Simulation summary

Within PET-OMat-S (machine-learned potential), the neutral H interstitial (H_i) in Zr6RhAl2 (space group P-62m) (vs. pure elements, 27 atoms/cell) is found to have a defect formation energy of -0.7 eV.
A neutral Zr monovacancy (V_Zr) in ZrCrGe (space group P31m) (vs. pure elements, 27 atoms/cell) was studied in DFT (PBEsol), where its defect formation energy equals 4.3 eV.
Within r2SCAN meta-GGA, a neutral C monovacancy (V_C) in TiMoC2 (space group R-3m) (carbon chemical potential at its upper limit) is found to have a defect formation energy of -0.3 eV.
A neutral Zn monovacancy (V_Zn) (site 1 of 4) in ordered Sr0.25Ca0.75Zn2 (space group P3m1) (vs. pure elements, 36 atoms/cell) was studied in vdW-DF3-opt1 (remark: doubtful: it includes the strain energy of another functional's geometry), where its defect formation energy equals 1.5 eV.
A neutral Zr vacancy in LaZr2Ir2 (space group I4/mmm) (25-atom cell, from the pure elements) was studied in vdW-DF-C09 (remark: doubtful: it includes the strain energy of another functional's geometry), where its defect formation energy equals 3.9 eV.
A neutral Te-on-Br antisite defect (Te_Br) in SbTeBr (space group C2/m) (vs. pure elements, 36 atoms/cell) was studied in r²SCAN+D4+SOC (remark: doubtful: it includes the strain energy of another functional's geometry), where its defect formation energy equals 1.3 eV.
A neutral I vacancy (6-fold site) in Ba4BiI5 (space group Immm) (30-atom cell, from the pure elements) was studied in DFT (PBEsol), where its defect formation energy equals 3.5 eV.
Within DFT (PBEsol), a neutral vanadium monovacancy (v_V) in TiVAl2 (space group P4/mmm) (vs. pure elements, 36 atoms/cell) is found to have a defect formation energy of 1.5 eV.